Crystal; Symmetry; System; experiment; Functional; Remark; Result
monoclinic SrTiSi2O7; C2; -; -; DFT-r2SCAN; -; "first-neighbor distance r(Si–O) 1.60 Å; first-neighbor distance r(Ti–O) 1.90 Å; first-neighbor distance r(Sr–O) 2.37 Å"
melt-quenched amorphous Si0.54B0.23Ca0.18Al0.05O1.68; -; -; -; r2SCAN+rVV10; a learned potential made the glass; mass density (ρ) 2.39 g/cm3
VAsP; C2/m; -; -; DFT-r2SCAN; -; "3p orbital population per P atom (occupied states) 3.4; normalized first moment of the occupied P 3p projected density of states about E_F -3.95 eV"
tetragonal TiCoIrGe (titanium cobalt iridium germanide); I-4m2; -; -; DFT-r2SCAN; -; maximum ρλ over the transport axes 82.7 ×10⁻¹⁶ Ω m²
KTlB2Br8; R-3; -; -; r2SCAN+rVV10; -; "avg. Bader vol. (K) 22.9 Å3; avg. Bader vol. (Tl) 31.6 Å3; avg. Bader vol. (B) 4.4 Å3; avg. Bader vol. (Br) 36.3 Å3"
monoclinic TiPd2Au2 intermetallic; C2/m; -; -; DFT-r2SCAN; -; "EFG tensor eigenvalue V_zz for Ti 1.22 ×10²¹ V/m²; EFG asymmetry (Ti) 0.78; magnitude of the Ti quadrupole coupling constant 7.29 MHz; maximum titanium nuclear quadrupole resonance (NQR) frequency 1.46 MHz; EFG tensor eigenvalue V_zz for Pd -4.82 ×10²¹ V/m²; EFG asymmetry (Pd) 0.75"
orthorhombic SiO2; Cmcm; no spin; SiO2 (hexagonal, P3121): band gap 8.9 eV (direct); r2SCAN+rVV10; -; computed electronic band gap 6.1 eV
tetragonal In2GaAlS4 (indium gallium aluminum sulfide); I-4; -; -; r2SCAN+rVV10; -; E_form -0.7 eV atom⁻¹
orthorhombic InTaO4 (indium tantalum oxide); Pnc2; mercury replacing indium, 1 in 4; -; DFT-HSE06; -; "cell length a 5.338 Å; lattice parameter b 4.791 Å; c-axis lattice parameter 5.747 Å; average nearest-neighbor distance at the 6-coordinate dopant site 2.239 Å; relative change in mean atomic volume 1.452 %"
rhombohedral Cd3Pb2STe4; R3m; -; -; r2SCAN+rVV10; -; volume per atom 36 Å3/atom
tetragonal Pd6Au2Ga intermetallic; P42/mnm; -; -; DFT-r2SCAN; -; maximum ρλ over the transport axes 19.9 ×10⁻¹⁶ Ω m²
tetragonal VMn2Al3 intermetallic; P4mm; -; -; DFT-r2SCAN; -; volume per atom 14 Å3/atom